| compound | symmetry | functional | result |
|---|---|---|---|
| NbAlSr2O6 | P4/mmm | MACE-MPA-0 (machine-learned potential) | cell volume V 125.2 Å³; number of formula units Z 1 |
| NiHfSi3 | P2/m | DFT-PBEsol | cell volume 145.6 Å³; number of atoms in the cell 10; volume per atom 14.56 Å³ |
| CuCoLaLi | C2 | vdW-DF3-opt2 | volume of the conventional unit cell 148.4 Å³; number of formula units Z 2; volume per atom 18.55 Å³ |
| α-CuN3 | - | optB86b-vdW | cell volume V 391.4 Å³; number of atoms in the cell 32 |
| AgC2N3 | Cmcm | HSE06+D3 | unit cell volume 370.2 Å³; number of atoms in the cell 24 |
| MnNb2O6 | C2/m | r²SCAN+U | cell volume (Z = 2) 229.3 Å³ |
| Zn2AuLaGe | Fmm2 | HSE12s | conventional cell volume (Z = 4) 411.3 Å³ |
| Zn4NaAs3 | R-3m | PET-MAD-S 1.6 (machine-learned potential) | volume of the conventional unit cell (hexagonal axes, Z = 3) 482.3 Å³; volume per atom 20.10 Å³ |
| ZrPt8 | I4/mmm | EAM (force field) | volume of the unit cell 287.7 Å³; number of atoms in the cell 18 |
| VMgBaF6 | P-31m | r²SCAN+U | unit-cell volume 279.0 Å³; number of atoms in the cell 18 |
| Al2CdSe3Te | P1 | DFT-PBEsol | volume of the conventional unit cell (7 atoms) 188.3 Å³ |
| Bi3AgSe6 | P-1 | MACE-MPA-0 (machine-learned potential) | unit cell volume (10 atoms) 285.1 Å³; volume per atom 28.51 Å³ |
| W2V2C3 | C2/m | DFT-PBEsol | volume of the unit cell 146.0 Å³; number of formula units Z 2 |
| Pb2SSe | R-3m | PET-OMAD-S (machine-learned potential) | unit cell volume (hexagonal axes) 324.6 Å³; number of formula units Z 3 |
| Al9Sc2Zr | P-3m1 | DFT-PBEsol | conventional cell volume (12 atoms) 202.6 Å³ |
| Ga5P2As2Sb | R3m | DFT (LDA) | conventional cell volume (hexagonal axes) 665.0 Å³; number of atoms in the cell 30 |
| Cu2CaSi | P63/mmc | PET-MAD-S 1.6 (machine-learned potential) | volume of the unit cell 143.5 Å³; number of formula units Z 2 |
| PbGeSi4N8 | Pm | DFT-PBEsol | volume of the conventional unit cell (14 atoms) 164.4 Å³ |
| WK3N3 | C2/m | DFT-r2SCAN | cell volume 568.7 Å³; number of formula units Z 4 |
| SnBaO3 | R-3 | DFT-PBEsol | unit cell volume (hexagonal axes) 479.8 Å³; number of atoms in the cell 30 |
| SrPtSi | P213 | DFT-r2SCAN | volume of the unit cell 275.5 Å³; number of formula units Z 4; volume per atom 22.96 Å³ |
| Ba2UCuO6 | Fm-3m | optB88-vdW+U | conventional cell volume 598.8 Å³; number of formula units Z 4 |
| MgGe2TiO5 | P3m1 | rVV10 | unit cell volume (9 atoms) 129.2 Å³ |
| MoCuO4-III | - | MACE-MPA-0 (machine-learned potential) | unit cell volume 140.7 Å³; number of atoms in the cell 12 |